Sn3SeS3 (P21/m) was studied in r2SCAN+rVV10, where its states at the Fermi level equals 0.022 per eV per atom.
U2Os2Zn (Immm) was studied in r2SCAN, where its states at the Fermi level equals 1.34 per eV per atom.
Ni3Pt2Sn4 (P3m1) was studied in r2SCAN, where its volume equals 17.4 Å³ per atom.
Within r2SCAN, YScMo2 (P4mm) is found to have a mean Bader charge (Y) of 1.01 e, a mean Bader charge (Sc) of 1.08 e and a mean Bader charge (Mo) of -1.04 e.
Within r2SCAN, a self-trapped electron in Cu2InAlSe4 (I-42m) (remark: no self-trapped carrier was found) is found to have a trapping energy of 0.00 eV.
Sc3AgGa2 (P4/mmm) was studied in r2SCAN, where its field gradient Vzz (Ag) equals 1.07 ×10²¹ V/m², its field gradient's asymmetry (Ag) equals 0.00, its field gradient Vzz (Ga) equals -1.89 ×10²¹ V/m², its field gradient's asymmetry (Ga) equals 0.00, its quadrupole coupling size (Ga) equals 7.82 MHz and its highest NQR line (Ga) equals 3.91 MHz.
Within r2SCAN, AgAlSnS4 (I-4) (biaxially strained by +0.8% in the (001) plane) is found to have a lowest optical phonon at the zone centre (negative if imaginary) of 57.30 cm⁻¹, a mean electronic relative permittivity of 5.612, a long-wavelength refractive index (mean over directions) of 2.369 and a birefringence (extraordinary less ordinary index) of -0.052.
Zn_{i} migration in ZnIn2SnO6 (R3) (ion charge: 2, path: the easiest) was studied in HSE06 on a learned potential's paths, where its migration barrier equals 1.33 eV.
Within PET-OMat-S (machine-learned potential), WMoRuRh (P4/mmm) (2/2 SL) is found to have a volume of 14.9 Å³ per atom.
Within r2SCAN with HSE06 band edges, Ag_{Hg} in AgCuHgSiS4 (I-4) (at the chemical potential limit most favorable to the defect) is found to have a formation energy with Fermi level in mid gap of 0.22 eV.
Sn2GeO6 (P42/mnm) was studied in the study of doping limits (r2SCAN, against HSE06's band edges), where its p-type doping limit above the valence-band top equals 0.74 eV and its n-type doping limit below the conduction-band bottom equals -2.00 eV.
Sc4MgPt5 (P4/mmm) was studied in r2SCAN (remark: metallic, and in good metals electrons carry most of the heat), where its bulk over shear modulus equals 3.33, its longitudinal sound speed equals 4.24 km/s, its transverse sound speed equals 1.96 km/s, its mean sound speed equals 2.21 km/s, its Debye temperature equals 255 K and its minimum lattice thermal conductivity equals 0.68 W/(m K).